Simulation summary

Formula  Functional  Remark  Result
Cr(110) on LaInO3(001) (orthorhombic perovskite structure)  r²SCAN+rVV10 with HSE06 band edges  -  n-type barrier height 0.71 eV
TaS₂/6H-SiC(0001̄) Schottky junction  r²SCAN with HSE06 band edges  this method failed its lab check  n-type barrier height 0.90 eV; p-type barrier height 2.00 eV
ZrIr₃/6H-SiC(0001̄) Schottky junction  r²SCAN with HSE06 band edges  this method failed its lab check  n-type barrier height 0.98 eV; p-type barrier height 1.93 eV
Nb₃Te/diamond(100) Schottky junction  r²SCAN with HSE06 band edges  this method failed its lab check  n-type barrier height 3.79 eV; p-type barrier height 1.50 eV
La₃Sn₇/CdTe(001) Schottky junction  r²SCAN with HSE06 band edges  this method failed its lab check  n-type barrier height 0.32 eV; p-type barrier height 0.93 eV
Ti₂InN(0001)/Si₃Ge(112) [diamond structure (110)]  r²SCAN+rVV10 with HSE06 band edges  this method failed a lab check: a barrier's change between two metals on one substrate  n-type barrier height 0.208 eV; p-type barrier height 0.617 eV
YGe(111)/Ca₄As₂O(001)  r²SCAN+rVV10 with HSE06 band edges  this method failed a lab check: a barrier's change between two metals on one substrate  n-type barrier height 0.541 eV; p-type barrier height 1.32 eV
YH2 on AlN(000-1)  r²SCAN with HSE06 band edges  this method failed its lab check  n-type barrier height 2.32 eV; p-type barrier height 3.29 eV
GaN–Ta₀.₉Be₀.₁O₂.₃₅ interface  r²SCAN with hybrid band edges  a learned potential made the glass; this method failed a lab check: barrier for electrons  conduction band step from GaN to Ta₀.₉Be₀.₁O₂.₃₅ 1.261 eV
Os on 6H-SiC(0001)  r²SCAN with HSE06 band edges  this method failed its lab check  n-type barrier height 1.86 eV; p-type barrier height 1.05 eV
ZrSi(111)/YF₃(010)  r²SCAN+rVV10 with HSE06 band edges  this method failed a lab check: a barrier's change between two metals on one substrate  n-type barrier height 3.15 eV; p-type barrier height 7.16 eV
Im-3m Mo(110) on Pnma BaSi2O5(100), fit 2  r²SCAN+rVV10 with HSE06 band edges  this method failed a lab check: a barrier's change between two metals on one substrate  n-type barrier height 1.70 eV; p-type barrier height 4.98 eV